Simulation summary

tetragonal Mg2NbGa4 (I4/mmm)
functional: r²SCAN
wavelength (dip in reflectance): 620 nm
reflectance (dip in reflectance): 45 %

tetragonal BaAg2P2 (I4/mmm)
functional: r²SCAN
wavelength (dip in reflectance): 450 nm
reflectance (dip in reflectance): 34 %

hexagonal SrAu2Sn (P63/mmc)
functional: r²SCAN
wavelength (dip in reflectance): 470 nm
reflectance (dip in reflectance): 42 %

monoclinic La4RhSe2S (P2/m)
functional: r²SCAN+rVV10
wavelength (dip in reflectance): 540 nm
reflectance (dip in reflectance): 24 %

monoclinic Ba3PdCu (P21/m)
functional: r²SCAN
wavelength (dip in reflectance): 460 nm
reflectance (dip in reflectance): 38 %

TmRh4B4 (P42/nmc)
functional: r²SCAN
wavelength (dip in reflectance): 490 nm
reflectance (dip in reflectance): 48 %

cubic TiWMn2 (Fm-3m)
functional: r²SCAN
wavelength (dip in reflectance): 450 nm
reflectance (dip in reflectance): 60 %

cubic Sc3AgO (Pm-3m)
functional: r²SCAN
wavelength (dip in reflectance): 420 nm
reflectance (dip in reflectance): 32 %

tetragonal Ru2RhGa3 (P4/mmm)
functional: r²SCAN
wavelength (dip in reflectance): 620 nm
reflectance (dip in reflectance): 37 %

hexagonal BaPt (P63/mmc)
functional: r²SCAN
wavelength (dip in reflectance): 530 nm
reflectance (dip in reflectance): 30 %

orthorhombic Ag2SbTe3 (Immm)
functional: r²SCAN+rVV10
wavelength (dip in reflectance): 600 nm
reflectance (dip in reflectance): 56 %

hexagonal Mg2PdSn (P63/mmc)
functional: r²SCAN
wavelength (dip in reflectance): 500 nm
reflectance (dip in reflectance): 55 %

PdRh3Te6 (R3)
functional: r²SCAN
wavelength (dip in reflectance): 650 nm
reflectance (dip in reflectance): 50 %

omega-phase Ti
functional: r²SCAN
wavelength (dip in reflectance): 460 nm
reflectance (dip in reflectance): 54 %

tetragonal ordered Hf0.5Zr0.5PdAuIn (P-4m2)
functional: r²SCAN
wavelength (dip in reflectance): 420 nm
reflectance (dip in reflectance): 40 %

monoclinic Ag5AuTe6 (C2/m)
functional: r²SCAN+rVV10
wavelength (dip in reflectance): 480 nm
reflectance (dip in reflectance): 15 %

tetragonal Cu2AuInS4 (I-42m)
functional: r²SCAN
wavelength (dip in reflectance): 620 nm
reflectance (dip in reflectance): 2 %

V2WMo (P4/mmm)
functional: r²SCAN
wavelength (dip in reflectance): 410 nm
reflectance (dip in reflectance): 54 %

tetragonal AcAg2Ge2 (I4/mmm)
functional: r²SCAN
wavelength (dip in reflectance): 570 nm
reflectance (dip in reflectance): 43 %

tetragonal Ti4PdAl (P4/mmm)
functional: r²SCAN
wavelength (dip in reflectance): 410 nm
reflectance (dip in reflectance): 45 %

hexagonal BaPt2Ga (P63/mmc)
functional: r²SCAN
wavelength (dip in reflectance): 440 nm
reflectance (dip in reflectance): 37 %

La3Rh2Zn4 (C2/m)
functional: r²SCAN
wavelength (dip in reflectance): 580 nm
reflectance (dip in reflectance): 50 %

Y3Zn2Ge4 (C2/m)
functional: r²SCAN
wavelength (dip in reflectance): 460 nm
reflectance (dip in reflectance): 51 %

tetragonal V2FeCo9 (P4/mmm)
functional: r²SCAN
wavelength (dip in reflectance): 480 nm
reflectance (dip in reflectance): 60 %